First-principles data

GGA-PBEsol run on tetragonal InLi₃ [I4/mmm] finished: unit cell volume (Z = 2) = 142.1 Å³, volume per atom = 17.76 Å³
r²SCAN run on Ga2AlAs3 [I-4m2] finished: unit cell volume = 273.5 Å³, number of atoms in the cell = 12